- K2ZnZrSe3S (Pm): r²SCAN+rVV10, harmonic ratio of the lowest phonon gap's upper edge to its lower (1 if there is no gap) by r2SCAN 1, zero-point energy by r2SCAN 27.0 meV per atom, vibrational entropy at 298 K by r2SCAN 296.8 J/(mol K)
- Hf2SnN MAX phase (P63/mmc): r²SCAN, harmonic ratio of the lowest phonon gap's upper edge to its lower (1 if there is no gap) by r2SCAN 2, zero-point energy by r2SCAN 39.8 meV per atom, vibrational entropy at 298 K by r2SCAN 124.4 J/(mol K)
- Na2InAlS4 (I-4): r²SCAN, harmonic ratio of the lowest phonon gap's upper edge to its lower (1 if there is no gap) by r2SCAN 1.11, zero-point energy by r2SCAN 39.2 meV per atom, vibrational entropy at 298 K by r2SCAN 252.0 J/(mol K)
- WC-type VN (P-6m2): r²SCAN, harmonic ratio of the lowest phonon gap's upper edge to its lower (1 if there is no gap) by r2SCAN 1, zero-point energy by r2SCAN 88.9 meV per atom, vibrational entropy at 298 K by r2SCAN 21.0 J/(mol K) [experimental value: VN (Fm-3m): standard entropy = 8.91 cal/(mol K) (298 K, S298 - S0, without zero-point entropy)]
- Zr3O3N2 (P-1): r²SCAN, harmonic ratio of the lowest phonon gap's upper edge to its lower (1 if there is no gap) by r2SCAN 1, zero-point energy by r2SCAN 68.7 meV per atom, vibrational entropy at 298 K by r2SCAN 150.4 J/(mol K)
- full-Heusler Sr2AuBi: r²SCAN+rVV10, harmonic ratio of the lowest phonon gap's upper edge to its lower (1 if there is no gap) by r2SCAN 1, zero-point energy by r2SCAN 14.0 meV per atom, vibrational entropy at 298 K by r2SCAN 214.8 J/(mol K)
- MgAl2Te4 (Amm2): r²SCAN+rVV10, harmonic ratio of the lowest phonon gap's upper edge to its lower (1 if there is no gap) by r2SCAN 1.07, zero-point energy by r2SCAN 31.0 meV per atom, vibrational entropy at 298 K by r2SCAN 265.3 J/(mol K)
- L21 Ni2VAl: r²SCAN, harmonic ratio of the lowest phonon gap's upper edge to its lower (1 if there is no gap) by r2SCAN 1.11, zero-point energy by r2SCAN 36.6 meV per atom, vibrational entropy at 298 K by r2SCAN 124.4 J/(mol K)
- KTi7C26S14 (P3): r²SCAN+rVV10, harmonic ratio of the lowest phonon gap's upper edge to its lower (1 if there is no gap) by r2SCAN 1, zero-point energy by r2SCAN 113.7 meV per atom, vibrational entropy at 298 K by r2SCAN 720 J/(mol K)
- Lu3HfN4 (Pm-3m): r²SCAN, harmonic ratio of the lowest phonon gap's upper edge to its lower (1 if there is no gap) by r2SCAN 1.46, zero-point energy by r2SCAN 57.1 meV per atom, vibrational entropy at 298 K by r2SCAN 181.6 J/(mol K)
- AgCdAlTe3 (Cm): r²SCAN+rVV10, harmonic ratio of the lowest phonon gap's upper edge to its lower (1 if there is no gap) by r2SCAN 1.48, zero-point energy by r2SCAN 23.9 meV per atom, vibrational entropy at 298 K by r2SCAN 264.6 J/(mol K)
- HgSnS3 (Cmc2_1): r²SCAN+rVV10, harmonic ratio of the lowest phonon gap's upper edge to its lower (1 if there is no gap) by r2SCAN 1.06, zero-point energy by r2SCAN 33.7 meV per atom, vibrational entropy at 298 K by r2SCAN 179.0 J/(mol K)